Task: estimate the r²SCAN, with independent particles result for Ti<sub>4</sub>WC<sub>5</sub> (No. 166).
Answer: imaginary refractive index k of the film at 193 nm 2.21, index of refraction of the film at 193 nm 1.91 and absorber thickness for OD = 3 at λ = 193 nm 48 nm